{"compound": "CdO2Pb2S2Zn", "space_group": "P3m1", "method": "r²SCAN+rVV10", "remark": "doubtful", "hole conductivity effective mass (directional harmonic mean) [m0]": 1.188}
{"compound": "Cl6GeScTl", "space_group": "P312", "method": "GLLB-SC", "hole conductivity effective mass (directional harmonic mean) [m0]": 2.546}
{"compound": "BiCs2SbTe4", "space_group": "Pm", "system": "1/1 superlattice", "method": "PBEsol", "remark": "doubtful", "hole conductivity effective mass (directional harmonic mean) [m0]": 1.056}
{"compound": "InAlGaP2As", "space_group": "C2", "method": "LDA", "hole conductivity effective mass (directional harmonic mean) [m0]": 0.173}
{"compound": "Ag3AuFr4S4", "space_group": "C2/m", "method": "r2SCAN", "hole conductivity effective mass (directional harmonic mean) [m0]": 1.111, "highest Γ-point phonon frequency of the simulation cell [cm⁻¹]": 323.8, "ΔH_mix relative to FrAgS (Cmcm) and FrAuS (Cmcm) [meV per atom]": -0.954}
{"compound": "Sn5SrTe6", "space_group": "C2/m", "method": "r²SCAN+rVV10", "hole conductivity effective mass (directional harmonic mean) [m0]": 0.102}
{"compound": "As2Mg4NaP", "space_group": "P4/mmm", "method": "OFR2", "remark": "doubtful", "hole conductivity effective mass (directional harmonic mean) [m0]": 0.498}
{"compound": "Ca4MgS6Sr", "space_group": "C2/m", "method": "PBEsol+D3", "hole conductivity effective mass (directional harmonic mean) [m0]": 0.483}
{"compound": "HgMgTe2", "space_group": "P3m1", "method": "LDA", "hole conductivity effective mass (directional harmonic mean) [m0]": 0.127}
{"compound": "In2Ga2AlN5", "space_group": "R3m", "method": "r2SCAN", "hole conductivity effective mass (directional harmonic mean) [m0]": 0.384}
{"compound": "Cu2HgS2SeSiTe", "space_group": "Cm", "system": "uniaxial [001] strain of +3%", "method": "r²SCAN+D3(BJ)+SOC", "remark": "doubtful", "hole conductivity effective mass (directional harmonic mean) [m0]": 0.798}
{"compound": "GaB2P2Sb", "space_group": "P3m1", "method": "WC", "hole conductivity effective mass (directional harmonic mean) [m0]": 0.234}
{"compound": "AlAsSZn", "space_group": "R3m", "method": "N12", "hole conductivity effective mass (directional harmonic mean) [m0]": 0.282}
{"compound": "C18H10F2N2", "space_group": "P2_1/c", "method": "PBEsol+D3(BJ)", "remark": "doubtful", "hole conductivity effective mass (directional harmonic mean) [m0]": 7.229}
{"compound": "Ba2CdMg3Sb4", "space_group": "C222", "method": "TASK", "hole conductivity effective mass (directional harmonic mean) [m0]": 0.368}
{"compound": "C7H9NO2S", "space_group": "P1", "system": "under an applied pressure of 1 GPa", "method": "rev-vdW-DF2", "remark": "doubtful", "hole conductivity effective mass (directional harmonic mean) [m0]": 2.880}